Computed values

## CrMoSe2S2 [P-6m2], at 600 K
r2SCAN+rVV10 results
a-axis phonon thermal conductivity κph: 30 W m⁻¹ K⁻¹
lattice thermal conductivity κl in the b direction: 30 W m⁻¹ K⁻¹
lattice thermal conductivity along the c axis: 0.75 W m⁻¹ K⁻¹

## tetragonal Zn2GeTe4 [I-42m], T/K = 300
r2SCAN+rVV10 results
κph: 4.5 W m⁻¹ K⁻¹
phonon thermal conductivity of the isotopically pure crystal: 4.6 W m⁻¹ K⁻¹
lattice thermal conductivity at a crystallite size of 100 nm: 2.4 W m⁻¹ K⁻¹
phononic thermal diffusivity: 3.4 mm²/s
heat capacity at constant volume (Cv): 1.32 MJ/(m³ K)
anharmonic phonon linewidth as a percentage of phonon frequency (weighted by heat capacity): 1.1

## trigonal AlMgLiH6 [P321], T/K = 600
r²SCAN results
κph: 4.9 W m⁻¹ K⁻¹
phonon thermal conductivity of the isotopically pure crystal: 4.9 W m⁻¹ K⁻¹
lattice thermal conductivity at a crystallite size of 100 nm: 3.9 W m⁻¹ K⁻¹
phononic thermal diffusivity: 1.5 mm²/s
heat capacity at constant volume (Cv): 3.34 MJ/(m³ K)
anharmonic phonon linewidth as a percentage of phonon frequency (weighted by heat capacity): 4.9

## trigonal Sr2CN2F2 [P-3m1], T/K = 600
r²SCAN results
κph: 2.0 W m⁻¹ K⁻¹
phonon thermal conductivity of the isotopically pure crystal: 2.0 W m⁻¹ K⁻¹
lattice thermal conductivity at a crystallite size of 100 nm: 1.8 W m⁻¹ K⁻¹
phononic thermal diffusivity: 0.92 mm²/s
heat capacity at constant volume (Cv): 2.22 MJ/(m³ K)
anharmonic phonon linewidth as a percentage of phonon frequency (weighted by heat capacity): 7.4

## orthorhombic CdCa2Sb2 [Pnma], T/K = 300
r2SCAN+rVV10 results
a-axis phonon thermal conductivity κph: 0.56 W m⁻¹ K⁻¹
lattice thermal conductivity κl in the b direction: 0.96 W m⁻¹ K⁻¹
lattice thermal conductivity along the c axis: 0.63 W m⁻¹ K⁻¹

## Zn2SiO4-V, T/K = 600
r²SCAN results
a-axis phonon thermal conductivity κph: 3.4 W m⁻¹ K⁻¹
lattice thermal conductivity κl in the b direction: 3.0 W m⁻¹ K⁻¹
lattice thermal conductivity along the c axis: 2.3 W m⁻¹ K⁻¹

## hexagonal BaInBO3F2 [P6_3/m], T/K = 300
r²SCAN results
a-axis phonon thermal conductivity κph: 1.1 W m⁻¹ K⁻¹
lattice thermal conductivity κl in the b direction: 1.1 W m⁻¹ K⁻¹
lattice thermal conductivity along the c axis: 1.8 W m⁻¹ K⁻¹

## triclinic BiY3O7 [P-1], T/K = 300
r²SCAN results
a-axis phonon thermal conductivity κph: 3.3 W m⁻¹ K⁻¹
lattice thermal conductivity κl in the b direction: 3.1 W m⁻¹ K⁻¹
lattice thermal conductivity along the c axis: 3.5 W m⁻¹ K⁻¹

## tetragonal BeAg2SiSe4 [I-4], T/K = 300
r²SCAN results
κph: 0.81 W m⁻¹ K⁻¹
phonon thermal conductivity of the isotopically pure crystal: 0.82 W m⁻¹ K⁻¹
lattice thermal conductivity at a crystallite size of 100 nm: 0.70 W m⁻¹ K⁻¹
phononic thermal diffusivity: 0.48 mm²/s
heat capacity at constant volume (Cv): 1.68 MJ/(m³ K)
anharmonic phonon linewidth as a percentage of phonon frequency (weighted by heat capacity): 4.7

## Ba2InNbO6 [Fm-3m], at 300 K
r²SCAN results
κph: 5.6 W m⁻¹ K⁻¹
phonon thermal conductivity of the isotopically pure crystal: 5.6 W m⁻¹ K⁻¹
lattice thermal conductivity at a crystallite size of 100 nm: 4.3 W m⁻¹ K⁻¹
phononic thermal diffusivity: 2.3 mm²/s
heat capacity at constant volume (Cv): 2.39 MJ/(m³ K)
anharmonic phonon linewidth as a percentage of phonon frequency (weighted by heat capacity): 2.5

## hexagonal SrLiPO4 [P6_1], T/K = 600
r²SCAN results
κph: 1.2 W m⁻¹ K⁻¹
phonon thermal conductivity of the isotopically pure crystal: 1.2 W m⁻¹ K⁻¹
lattice thermal conductivity at a crystallite size of 100 nm: 1.1 W m⁻¹ K⁻¹
phononic thermal diffusivity: 0.40 mm²/s
heat capacity at constant volume (Cv): 2.87 MJ/(m³ K)
anharmonic phonon linewidth as a percentage of phonon frequency (weighted by heat capacity): 6.7

## tetragonal Pt2La2O5 [P4_2/m], T/K = 300
r²SCAN results
a-axis phonon thermal conductivity κph: 7.0 W m⁻¹ K⁻¹
lattice thermal conductivity κl in the b direction: 7.0 W m⁻¹ K⁻¹
lattice thermal conductivity along the c axis: 12 W m⁻¹ K⁻¹